Simulation summary

crystal & symmetry & system & method & result & measured \\
\hline
ZnP & Pbca & - & HSE06 & computed least direct gap 1.81 eV; computed band gap with spin-orbit coupling 1.41 eV & - \\
CuSiB$_{6}$ & P2$_{1}$/c & spin-unpolarized & HSE06 & computed least direct gap 1.92 eV; density 3.67 g/cm³ & - \\
Rb$_{2}$PbGeO$_{4}$ & Pmmn & - & HSE06 & computed least direct gap 4.48 eV; computed band gap with spin-orbit coupling 4.19 eV; computed least direct gap with spin-orbit coupling 4.25 eV & - \\
2H-lead(II) iodide & - & - & HSE06 & computed least direct gap 2.93 eV; computed band gap with spin-orbit coupling 2.04 eV; computed least direct gap with spin-orbit coupling 2.04 eV & band gap 2.6 eV (300 K), band gap 2.55 eV \\